Simulation summary

r²SCAN run on LaPd2As2 (#129) finished: bare Drude plasma energy = 3.92 eV, minimum unscreened ħω_p over polarizations = 2.83 eV, lowest plasmon frequency = 13.39 eV, fraction of incident sunlight absorbed by an opaque specimen = 46 %, T_vis of a 10 nm film = 32 %, width of the hyperbolic region = 0.00 eV
r²SCAN run on La2Pd4As3Te (#115) finished: bare Drude plasma energy = 3.87 eV, minimum unscreened ħω_p over polarizations = 3.20 eV, lowest plasmon frequency = 14.06 eV, fraction of incident sunlight absorbed by an opaque specimen = 47 %, T_vis of a 10 nm film = 32 %, width of the hyperbolic region = 0.00 eV
r²SCAN run on MgHf2Zn6 (P6/mmm) finished: bare Drude plasma energy = 4.08 eV, minimum unscreened ħω_p over polarizations = 3.45 eV, lowest plasmon frequency = 14.96 eV, Q_LSP (−ε′/ε″) at 633 nm = 0.12, fraction of incident sunlight absorbed by an opaque specimen = 39 %, T_vis of a 10 nm film = 24 %
r²SCAN run on beryllium (Be) (#194) finished: bare Drude plasma energy = 5.94 eV, minimum unscreened ħω_p over polarizations = 4.95 eV, fraction of incident sunlight absorbed by an opaque specimen = 44 %, T_vis of a 10 nm film = 25 %, width of the hyperbolic region = 0.00 eV, interband ε2 averaged over 800–2500 nm = 17
r²SCAN run on SrMg3Ga2 (#12) finished: bare Drude plasma energy = 3.81 eV, minimum unscreened ħω_p over polarizations = 2.76 eV, lowest plasmon frequency = 11.54 eV, Q_LSP (−ε′/ε″) at 633 nm = 0.16, fraction of incident sunlight absorbed by an opaque specimen = 38 %, T_vis of a 10 nm film = 20 %
r²SCAN run on LaNi3B (#74) finished: bare Drude plasma energy = 2.18 eV, minimum unscreened ħω_p over polarizations = 1.92 eV, lowest plasmon frequency = 10.18 eV, Q_LSP (−ε′/ε″) at 633 nm = 0.27, fraction of incident sunlight absorbed by an opaque specimen = 41 %, T_vis of a 10 nm film = 23 %
r²SCAN run on Sr2Au6AlSi (#166) finished: bare Drude plasma energy = 4.58 eV, minimum unscreened ħω_p over polarizations = 3.50 eV, lowest plasmon frequency = 9.93 eV, Q_LSP (−ε′/ε″) at 633 nm = 0.68, fraction of incident sunlight absorbed by an opaque specimen = 35 %, T_vis of a 10 nm film = 35 %
r²SCAN run on RhCu (Pmmn) finished: bare Drude plasma energy = 5.13 eV, minimum unscreened ħω_p over polarizations = 4.29 eV, lowest plasmon frequency = 23.18 eV, Q_LSP (−ε′/ε″) at 633 nm = 0.59, fraction of incident sunlight absorbed by an opaque specimen = 28 %, T_vis of a 10 nm film = 16 %
r²SCAN run on NiRh2Zn4 (I4/mmm) finished: bare Drude plasma energy = 4.14 eV, minimum unscreened ħω_p over polarizations = 3.54 eV, lowest plasmon frequency = 13.44 eV, Q_LSP (−ε′/ε″) at 633 nm = 0.38, fraction of incident sunlight absorbed by an opaque specimen = 40 %, T_vis of a 10 nm film = 26 %
r²SCAN run on Ba2AgGa4Al3 (#115) finished: bare Drude plasma energy = 4.16 eV, minimum unscreened ħω_p over polarizations = 3.15 eV, lowest plasmon frequency = 11.81 eV, fraction of incident sunlight absorbed by an opaque specimen = 40 %, T_vis of a 10 nm film = 19 %, width of the hyperbolic region = 0.00 eV
r2SCAN+rVV10 run on InSnSb (#156) finished: bare Drude plasma energy = 6.30 eV, minimum unscreened ħω_p over polarizations = 6.17 eV, lowest plasmon frequency = 13.56 eV, Q_LSP (−ε′/ε″) at 633 nm = 1.1, fraction of incident sunlight absorbed by an opaque specimen = 21 %, T_vis of a 10 nm film = 13 %
r²SCAN run on ordered YMg0.5Zn3.5 (#115) finished: bare Drude plasma energy = 6.02 eV, minimum unscreened ħω_p over polarizations = 5.25 eV, lowest plasmon frequency = 12.82 eV, Q_LSP (−ε′/ε″) at 633 nm = 0.54, fraction of incident sunlight absorbed by an opaque specimen = 31 %, T_vis of a 10 nm film = 37 %
r²SCAN run on Nb6VCr (#139) finished: bare Drude plasma energy = 5.42 eV, minimum unscreened ħω_p over polarizations = 4.42 eV, lowest plasmon frequency = 11.12 eV, Q_LSP (−ε′/ε″) at 633 nm = 0.16, fraction of incident sunlight absorbed by an opaque specimen = 32 %, T_vis of a 10 nm film = 17 %
r²SCAN run on LaNiGe3 (#107) finished: bare Drude plasma energy = 4.56 eV, minimum unscreened ħω_p over polarizations = 2.60 eV, lowest plasmon frequency = 15.51 eV, Q_LSP (−ε′/ε″) at 633 nm = 0.06, fraction of incident sunlight absorbed by an opaque specimen = 40 %, T_vis of a 10 nm film = 18 %
r²SCAN run on Y4Ru3Pt (#123) finished: bare Drude plasma energy = 5.27 eV, lowest plasmon frequency = 11.55 eV, Q_LSP (−ε′/ε″) at 633 nm = 0.30, fraction of incident sunlight absorbed by an opaque specimen = 40 %, T_vis of a 10 nm film = 39 %, width of the hyperbolic region = 0.00 eV
r²SCAN run on Ca3Ag6Sn5 (#71) finished: bare Drude plasma energy = 4.24 eV, minimum unscreened ħω_p over polarizations = 3.33 eV, lowest plasmon frequency = 11.30 eV, Q_LSP (−ε′/ε″) at 633 nm = 0.02, fraction of incident sunlight absorbed by an opaque specimen = 43 %, T_vis of a 10 nm film = 23 %
r²SCAN run on Hf2Zr (Cmcm) finished: bare Drude plasma energy = 3.83 eV, minimum unscreened ħω_p over polarizations = 3.21 eV, lowest plasmon frequency = 16.74 eV, fraction of incident sunlight absorbed by an opaque specimen = 41 %, T_vis of a 10 nm film = 16 %, width of the hyperbolic region = 0.00 eV
r²SCAN run on TiRhPd2 (#123) finished: bare Drude plasma energy = 4.26 eV, minimum unscreened ħω_p over polarizations = 3.99 eV, lowest plasmon frequency = 9.06 eV, fraction of incident sunlight absorbed by an opaque specimen = 36 %, T_vis of a 10 nm film = 8 %, width of the hyperbolic region = 0.00 eV
r²SCAN run on MnRhAl2 (#123) finished: bare Drude plasma energy = 3.92 eV, lowest plasmon frequency = 19.20 eV, Q_LSP (−ε′/ε″) at 633 nm = 0.13, fraction of incident sunlight absorbed by an opaque specimen = 41 %, T_vis of a 10 nm film = 27 %, interband ε2 averaged over 800–2500 nm = 41
r²SCAN run on Hf4C3N (#221) finished: bare Drude plasma energy = 5.03 eV, interband absorption onset energy = 0.36 eV, fraction of incident sunlight absorbed by an opaque specimen = 53 %, T_vis of a 10 nm film = 45 %, interband ε2 averaged over 800–2500 nm = 13
r²SCAN run on La6CO2N3 (#12) finished: bare Drude plasma energy = 3.06 eV, minimum unscreened ħω_p over polarizations = 2.89 eV, lowest plasmon frequency = 11.77 eV, fraction of incident sunlight absorbed by an opaque specimen = 72 %, T_vis of a 10 nm film = 71 %, width of the hyperbolic region = 0.00 eV
r²SCAN run on Sc3CuGa5 (#189) finished: bare Drude plasma energy = 3.41 eV, minimum unscreened ħω_p over polarizations = 2.96 eV, lowest plasmon frequency = 14.74 eV, fraction of incident sunlight absorbed by an opaque specimen = 45 %, T_vis of a 10 nm film = 21 %, width of the hyperbolic region = 0.00 eV
r²SCAN run on Pd2TiIn (Fm-3m) finished: bare Drude plasma energy = 3.90 eV, lowest plasmon frequency = 12.33 eV, fraction of incident sunlight absorbed by an opaque specimen = 46 %, T_vis of a 10 nm film = 25 %, interband ε2 averaged over 800–2500 nm = 31
r²SCAN run on Sc3OsC3 (#63) finished: bare Drude plasma energy = 2.68 eV, minimum unscreened ħω_p over polarizations = 1.98 eV, lowest plasmon frequency = 11.81 eV, fraction of incident sunlight absorbed by an opaque specimen = 55 %, T_vis of a 10 nm film = 38 %, width of the hyperbolic region = 0.00 eV
r²SCAN run on MnNi2AuN (#123) finished: bare Drude plasma energy = 2.92 eV, fraction of incident sunlight absorbed by an opaque specimen = 49 %, T_vis of a 10 nm film = 26 %, interband ε2 averaged over 800–2500 nm = 28
r²SCAN run on gold monosulfide (AuS) (#15) finished: bare Drude plasma energy = 4.61 eV, minimum unscreened ħω_p over polarizations = 1.84 eV, lowest plasmon frequency = 14.12 eV, fraction of incident sunlight absorbed by an opaque specimen = 53 %, width of the hyperbolic region = 1.85 eV
r²SCAN run on Y4ScAl5 (P4/mmm) finished: bare Drude plasma energy = 3.39 eV, minimum unscreened ħω_p over polarizations = 2.84 eV, lowest plasmon frequency = 13.84 eV, Q_LSP (−ε′/ε″) at 633 nm = 0.07, fraction of incident sunlight absorbed by an opaque specimen = 42 %, T_vis of a 10 nm film = 17 %
r²SCAN run on SrMgRhGe2 (#119) finished: bare Drude plasma energy = 4.11 eV, lowest plasmon frequency = 14.39 eV, fraction of incident sunlight absorbed by an opaque specimen = 47 %, T_vis of a 10 nm film = 34 %, width of the hyperbolic region = 0.00 eV, interband ε2 averaged over 800–2500 nm = 23
r²SCAN run on Tl3O4 (#227) finished: bare Drude plasma energy = 3.04 eV, lowest plasmon frequency = 1.08 eV, photon-energy span of the clear window above the plasmon = 0.00 eV, fraction of incident sunlight absorbed by an opaque specimen = 72 %, T_vis of a 10 nm film = 84 %, interband ε2 averaged over 800–2500 nm = 1.7
r²SCAN run on YMg4Ag2 (#65) finished: bare Drude plasma energy = 6.37 eV, minimum unscreened ħω_p over polarizations = 5.66 eV, lowest plasmon frequency = 10.39 eV, Q_LSP (−ε′/ε″) at 633 nm = 0.67, fraction of incident sunlight absorbed by an opaque specimen = 25 %, T_vis of a 10 nm film = 26 %
r²SCAN run on Ca2Au3Al4Ge (#115) finished: bare Drude plasma energy = 5.24 eV, minimum unscreened ħω_p over polarizations = 3.57 eV, lowest plasmon frequency = 13.22 eV, Q_LSP (−ε′/ε″) at 633 nm = 0.60, fraction of incident sunlight absorbed by an opaque specimen = 33 %, T_vis of a 10 nm film = 32 %
r²SCAN run on V5CrAl2 (#139) finished: bare Drude plasma energy = 2.65 eV, minimum unscreened ħω_p over polarizations = 1.56 eV, lowest plasmon frequency = 18.24 eV, fraction of incident sunlight absorbed by an opaque specimen = 39 %, T_vis of a 10 nm film = 14 %, width of the hyperbolic region = 0.00 eV